triclinic CaMn₂P₄O₁₄ (P1) by r2SCAN+U => volume dependence of the magnetic moment, ∂ln m/∂ln V 0.11, K 48.7 GPa
hexagonal NiTe₂ (P6₃/mmc) by rVV10 => average DOS within approximately ±0.2 eV of the Fermi level 0.591 states/eV per atom, ΔE relative to R-3m 72.27 meV atom⁻¹
orthorhombic W₃Ta₅ (Cmmm) by r2SCAN => interband contribution to ε_2 at 0.5 eV 56, interband contribution to ε_2 at 0.75 eV 18, interband contribution to ε_2 at 1 eV 12, interband contribution to ε_2 at 1.25 eV 12, interband contribution to ε_2 at 1.5 eV 15, interband contribution to ε_2 at 2 eV 14
monoclinic Mn₃Ni₂O₈ (C2/m) by Boltzmann equation in r2SCAN+U (remark: without scattering by spins) => lattice thermal conductivity anisotropy κ_max/κ_min at room temperature (r2SCAN+U) 1.98, smallest principal value of the r2SCAN+U lattice thermal conductivity tensor at room temperature 17.15 W/(m·K), Tr(κ_ph)/3 at room temperature from the phonon Boltzmann equation at the r2SCAN+U level 27.80 W/(m·K)
triclinic MgMoO₄·H₂O (P-1), point defect Mgᵢ by DD-RSH-CAM (remark: further charges may be stable) => transition level ε(+2/+1) measured from the VBM 5.21 eV, transition level ε(+2/+1) measured down from the CBM 2.89 eV, transition level ε(+1/0) measured from the VBM 5.68 eV, donor ionization energy (+1/0) 2.42 eV
orthorhombic CoNiNa₂F₈ (Cmmm) by r2SCAN+U shifted to the HSE06 gap => lowest photon energy with direct absorption coefficient α_dir ≥ 1 μm⁻¹ 3.70 eV, calculated energy difference ΔE (absorption onset minus band gap) 0.14 eV, lowest photon energy with direct absorption coefficient α_dir ≥ 10 μm⁻¹ 4.28 eV, α_direct at λ = 589 nm 0.00 per μm, η_max of an ideal 0.5 μm thick solar cell (direct transitions only) 0.4 %
orthorhombic Al₄IrRhLa₂ (Amm2) by r2SCAN => interband contribution to ε_2 at 3 eV 13, interband contribution to ε_2 at 5 eV 7.0
tetragonal Ag₂CaF₁₂ (P-4m2) by r2SCAN+rVV10 (remark: has imaginary modes) => maximum imaginary frequency in the phonon spectrum (given as negative) -37 cm^-1, maximum phonon wavenumber 681 cm^-1, highest LO phonon frequency at Γ 681 cm^-1
orthorhombic VK₂O₂F₃ (100) surface (Pnma), outermost layer half a layer of F, subsurface KF, from the bulk band edges by r2SCAN => CBM depth below vacuum 2.93 eV
monoclinic BiFeY₄ (C2/c) by r2SCAN => mean net atomic charge of Y from Bader analysis 1.10 e, mean net atomic charge of Fe from Bader analysis -2.34 e, mean net atomic charge of Bi from Bader analysis -2.05 e
trigonal Cs₂PoO₃ (P321) by r2SCAN+rVV10 => EFG V_zz (Po) -62.9 ×10²¹ V/m², quadrupole asymmetry parameter for polonium 0.00, EFG V_zz (O) 11.4 ×10²¹ V/m², quadrupole asymmetry parameter for oxygen 0.10, magnitude of the O quadrupole coupling constant 7.03 MHz, maximum oxygen nuclear quadrupole resonance (NQR) frequency 2.11 MHz
RbAg2PS4 (I-42m) by r2SCAN+rVV10 => V/N 22.8 Å3/atom
tetragonal AgPd₃Ti₂ (P4/mmm) by PBEsol => calculated band gap 0.00 eV
Fe2VO5 (C2/c) by r2SCAN+U => crystallographic density D_x 4.90 g/cm3, energy relative to the most stable decomposition products 28 meV atom⁻¹
(Ag₀.₂₅Cu₀.₇₅)₂CdSiS₄ (Pmn2₁), random mixed crystal by r2SCAN => average silver–sulfur nearest-neighbour (NN) separation 2.51 Å, average copper–sulfur nearest-neighbour (NN) separation 2.31 Å
trigonal WAcTmO₆ (P312), point defect Mg_Ac, under the most favorable growth conditions for the defect by r2SCAN with HSE06 band edges => E_f(q = 0, E_F = E_VBM) 3.44 eV, E_f(q = -1, E_F = E_VBM) 4.56 eV
trigonal GaInTe (P3m1) by r2SCAN+rVV10 => mean net atomic charge of In from Bader analysis 0.44 e, mean net atomic charge of Ga from Bader analysis 0.22 e, mean net atomic charge of Te from Bader analysis -0.66 e
triclinic V₂TiO₅ (P-1) by r2SCAN+U => maximum on-site magnetic moment 1.43 μB, magnetic polarization J 0.00 T, ferromagnetic stabilization energy relative to the lowest competing magnetic order -18.3 meV per magnetic atom
orthorhombic TaAgO₃ (Cmcm) by r2SCAN (remark: has imaginary modes) => ε_∞ 5.97, refraction index 2.44, birefringence 0.012, reflectance R (hν < E_g) 0.176, electronic polarizability volume 9.02 Å³ per formula unit, highest infrared-active longitudinal optical mode frequency 772 cm^-1
tetragonal GaCu₄Mg₃ (I4/mmm) by LDA => formation enthalpy -0.08 eV atom⁻¹
rhombohedral ordered Cd₀.₄Hg₀.₂Zn₀.₄S (R3m) by PBEsol => electron effective mass m* 0.10 m_e
trigonal Ga₂Ca₂Se₂S₃ (P-3m1) by r2SCAN => V/N 24.7 Å3/atom
monoclinic SnInCu (C2/m) by r2SCAN => number of electrons in occupied 3d states per Cu atom 9.7, mean energy of the filled copper 3d states measured from the Fermi level -3.59 eV, number of electrons in occupied 5s states per In atom 1.3, mean energy of the filled indium 5s states measured from the Fermi level -5.02 eV, number of electrons in occupied 5p states per In atom 1.9, mean energy of the filled indium 5p states measured from the Fermi level -3.84 eV
hexagonal TaRhBa₂O₆ (P6₃/mmc) by r2SCAN => maximum phonon wavenumber 847 cm^-1, phonon band center 317 cm^-1, Debye temperature θ_D from the average phonon frequency 609 K, largest gap in the vibrational density of states (VDOS) 50 cm^-1, ZPE 59.0 meV atom⁻¹, constant-volume specific heat capacity at 298 K 0.305 J g⁻¹ K⁻¹